{"formula": "Sb2TeS2", "sg": "R3m, rhombohedral", "xc": "r2SCAN+rVV10", "V/N [Å³ per atom]": 26.9}
{"formula": "Bi3AsTe6", "sg": "Pm, monoclinic", "xc": "r2SCAN meta-GGA", "ΔEf [eV per atom]": -0.18}
{"formula": "C19H11Cl2MnN3", "sg": "P-1, triclinic", "xc": "r2SCAN+rVV10", "me* (DOS) [m0]": 3.8, "conduction band effective density of states Nc at 300 K [cm^-3]": 1.8e+20, "energy difference from the first conduction band to the next with the same spin [eV]": 0.14, "energy distance to the bottom of the conduction band of opposite spin [eV]": 0.09, "valence band DOS mass [m0]": 10, "valence band effective density of states Nv at 300 K [cm^-3]": 8.4e+20}
{"formula": "film of Ir (111) on brookite-type TiO2 (110)", "xc": "r2SCAN+rVV10", "remark": "this method failed a lab check: a work of adhesion's change between two substrates", "reversible work per unit area to separate the interface into two free surfaces [J m⁻²]": 0.910, "Wad (capped at 2γ_metal) [J m⁻²]": 0.906, "Young's contact angle [degrees]": 133}
{"formula": "Mg3Zn12SnS16", "sg": "I-43m", "case": "no spin", "xc": "r2SCAN meta-GGA", "ΔEf [eV per atom]": -1.02}
{"formula": "Li2BaSnO4", "sg": "I-42m, tetragonal", "xc": "GGA-PBEsol", "electron effective mass m* [m0]": 0.44}
{"formula": "NbPt12Al3", "sg": "P4/mmm", "xc": "r2SCAN meta-GGA", "remark": "metallic, and in good metals electrons carry most of the heat", "bulk/shear modulus ratio": 2.54, "compressional wave velocity [km/s]": 4.68, "transverse acoustic velocity [km/s]": 2.38, "average sound velocity [km/s]": 2.67, "Debye characteristic temperature [K]": 322, "minimal lattice thermal conductivity (k_min) [W/mK]": 0.86}
{"formula": "BaPd(SO4)2", "sg": "C2/m, monoclinic", "xc": "r2SCAN meta-GGA", "vibrational free energy at 50 K [meV atom⁻¹]": 87, "vibrational free energy at 100 K [meV atom⁻¹]": 85, "vibrational free energy at 200 K [meV atom⁻¹]": 73, "vibrational free energy at 298 K [meV atom⁻¹]": 55, "vibrational free energy at 600 K [meV atom⁻¹]": -34, "vibrational free energy at 1000 K [meV atom⁻¹]": -202}
{"formula": "Sr3WN4", "sg": "Pmn21", "case": "La on Sr's site, site 4b at 0.24 0.33 0.5, in the growth that favours it most", "xc": "r2SCAN with HSE06 band edges", "formation energy in the +1 charge state with the Fermi level at the valence band maximum [eV]": -1.75, "formation energy in the 0 charge state with the Fermi level at the valence band maximum [eV]": 1.12}
{"formula": "Y2RhAuAl4", "sg": "Amm2, orthorhombic", "xc": "PET-OMAD-S (machine-learned potential)", "softest optical mode frequency at q = 0 (negative if unstable) [1/cm]": 98.55}
{"formula": "La3Zn", "sg": "Immm, orthorhombic", "xc": "r2SCAN meta-GGA", "⟨V_Bader⟩(La) [Å³]": 32.3, "⟨V_Bader⟩(Zn) [Å³]": 31.7}
{"formula": "Ba2GaGeAs", "sg": "Pmmn, orthorhombic", "xc": "r2SCAN+rVV10", "solar absorptivity of the opaque material [%]": 62, "T_lum (film thickness 10 nm) [%]": 35, "hyperbolic bandwidth [eV]": 0.00, "⟨ε2^inter⟩ (800–2500 nm)": 13}
{"formula": "MgTaIr2", "sg": "I4/mmm, tetragonal", "xc": "r2SCAN meta-GGA", "ΔEf [eV per atom]": -0.68}
{"formula": "Pt5TiGe3", "sg": "Amm2, orthorhombic", "case": "same cell size and shape as Pt5NiGe3", "xc": "r2SCAN meta-GGA", "average nearest-neighbor distance ⟨dNN⟩ [Å]": 2.505, "mean distance between the titanium site and the 12 closest atoms [Å]": 2.704}
{"formula": "trigonal Te", "sg": "P3121, trigonal", "case": "holes", "xc": "HSE06+SOC", "thermopower S with 1e+18 carriers/cm³ at 600 K [uV/K]": 402, "thermopower S with 1e+19 carriers/cm³ at 600 K [uV/K]": 310, "thermopower S with 1e+20 carriers/cm³ at 600 K [uV/K]": 188, "thermopower S with 1e+21 carriers/cm³ at 600 K [uV/K]": 80}
{"formula": "monoclinic HfO2", "case": "F_{O}–Ba_{Hf}", "xc": "r2SCAN meta-GGA", "ε(-1/-3) − Ev [eV]": 4.77}
{"formula": "Fr5CuO2Se", "sg": "P4/mmm, tetragonal", "xc": "HSE06 hybrid DFT", "computed lowest direct band-gap energy E_dir [eV]": 1.521}
{"formula": "ScNi2Al2Si", "sg": "Cmcm, orthorhombic", "xc": "r2SCAN meta-GGA", "ΔEf [eV per atom]": -0.69}
{"formula": "RbPrMn4P4", "sg": "P4/mmm, tetragonal", "xc": "r2SCAN meta-GGA", "ΔEf [eV per atom]": -0.85}
{"formula": "EuRuCdH6", "sg": "F-43m", "xc": "r2SCAN meta-GGA", "spontaneous magnetization [T]": 0.90}
{"formula": "TaSe2S", "sg": "Cmcm", "xc": "HSE06 hybrid DFT", "computed band gap [eV]": 0.00}
{"formula": "AgCd2AlO4", "sg": "I-42m, tetragonal", "case": "V_{Ag}", "xc": "r2SCAN with HSE06 band edges", "remark": "further charges may be stable", "ε(0/-1) − Ev [eV]": 0.93, "Ec − ε(0/-1) [eV]": 0.43}
{"formula": "CaPdSn4", "sg": "Cmcm, orthorhombic", "xc": "PET-OMat-S (machine-learned potential)", "softest optical mode frequency at q = 0 (negative if unstable) [1/cm]": 26.81}
{"formula": "Zr6N5", "sg": "C2/m", "xc": "r2SCAN meta-GGA", "ΔEf [eV per atom]": -1.80}
{"formula": "Rh3Cu", "sg": "C2/m, monoclinic", "xc": "r2SCAN meta-GGA", "plasma frequency [eV]": 5.94, "√⟨v_F²⟩ [×10⁵ m/s]": 4.53, "interconnect figure of merit ρλ [×10⁻¹⁶ Ω m²]": 7.05, "lowest plasma frequency ωp [eV]": 3.38, "ωp,max [eV]": 7.14, "ρλ product along the best axis [×10⁻¹⁶ Ω m²]": 4.99}
{"formula": "wurtzite BeSe", "sg": "P63mc, hexagonal", "case": "O_{Se}", "xc": "r2SCAN with HSE06 band edges", "ε(0/-2) − Ev [eV]": 3.24, "Ec − ε(0/-2) [eV]": 0.88}
{"formula": "Al2Si2O7", "sg": "C2/m, monoclinic", "case": "holes", "xc": "r2SCAN+SOC", "thermopower S with 1e+18 carriers/cm³ at 600 K [uV/K]": 850, "thermopower S with 1e+19 carriers/cm³ at 600 K [uV/K]": 652, "thermopower S with 1e+20 carriers/cm³ at 600 K [uV/K]": 453, "thermopower S with 1e+21 carriers/cm³ at 600 K [uV/K]": 256}
{"formula": "Zr3Ir2Pd", "sg": "Cmmm, orthorhombic", "xc": "r2SCAN meta-GGA", "D(EF) with spin-orbit interaction [per eV per atom]": 0.75}
{"formula": "NbMoCo2", "sg": "Cmmm, orthorhombic", "xc": "MACE-MPA-0 (machine-learned potential)", "softest optical mode frequency at q = 0 (negative if unstable) [1/cm]": 54.58}
{"formula": "Sr2AlTiS5", "sg": "Cmc21, orthorhombic", "xc": "r2SCAN shifted to the HSE06 gap", "computed absorption threshold measured from the band-gap energy [eV]": 0.06, "direct-transition absorption coefficient α(589 nm) [per μm]": 0.00, "limiting efficiency of a 0.5-micrometre-thick solar cell based on the direct absorption spectrum [%]": 9.0}
{"formula": "YCu2O4", "sg": "I41/a", "case": "-1.5% biaxial strain in the (001) plane", "xc": "r2SCAN meta-GGA", "perpendicular strain ε⊥ along the (001) normal [%]": 0.887}
{"formula": "VO(H2PO2)2·H2O", "sg": "C2/c, monoclinic", "xc": "r2SCAN+U+rVV10", "ΔEf [eV per atom]": -1.38}